Computed values

[hybrid DFT (HSE06)] BiO6PaRa2 (R-3): formation energy = -2.7 eV/atom
[DFT (PBE)] LiMg2N (P63/mmc): density = 1.79 g/cm³, energy above competing phases = 106 meV/atom, cohesive energy = 2.85 eV/atom, states at Fermi level = 0.25 per eV per atom
[DFT (PBE)] B4LiY (Cmmm): density = 3.79 g/cm³, energy above competing phases = 93 meV/atom, cohesive energy = 5.54 eV/atom, states at Fermi level = 0.31 per eV per atom
[DFT (r2SCAN)] Be4Pd3Rh (Im-3m): energy above competing phases = -6 meV/atom, states at Fermi level = 0.13 per eV per atom
[DFT (r2SCAN)] HgSe (P43): magnetic moment = 0.0 μB/atom
[DFT (PBE)] rock-salt SSc (Fm-3m), no spin: density = 3.60 g/cm³, cohesive energy = 5.48 eV/atom, states at Fermi level = 0.54 per eV per atom [observed: SSc (Fm-3m): density = 3.59 g/cm³ (pycnometry)]
[r2SCAN+U] Mn2Sc2O7 (Fd-3m): formation energy = -2.8 eV/atom
[r2SCAN+rVV10] Bi2S3 (R-3c): density = 6.24 g/cm³, energy above competing phases = 62 meV/atom, cohesive energy = 3.26 eV/atom [observed: Bi2S3 (Pnma): cohesive energy = 1393.7 kJ/mol, or 2.8889 eV per atom (298 K, standard enthalpy of atomisation); Bi2S3 (bismuthinite, Pnma): density = 6.8 g/cm³ (specific gravity of mineral)]